formula & space group & method & result \\
\hline
Na$_{4}$Cr$_{3}$UO$_{14}$ & P$\bar{1}$ & HSE06 hybrid DFT & computed band gap 3.89 eV \\
Na3Tl3MnI8 & R-3m & r2SCAN+U+rVV10 & formation energy -1.01 eV/atom \\
Ca$_{3}$GaAl & Cmcm & r2SCAN meta-GGA & permittivity at 633 nm (ε1) -9.0; permittivity at 633 nm (ε2) 12 \\
VPd$_{4}$Cu & Pmmm & r2SCAN meta-GGA & field gradient Vzz (V) 3.53 ×10²¹ V/m²; field gradient's asymmetry (V) 0.17; quadrupole coupling size (V) 4.44 MHz; highest NQR line (V) 0.949 MHz; field gradient Vzz (Cu) -0.82 ×10²¹ V/m²; field gradient's asymmetry (Cu) 0.68 \\